First-principles data

W3Mo22S47 (P31m)
functional: r²SCAN+rVV10
mean atomic volume: 17.9 Å³/atom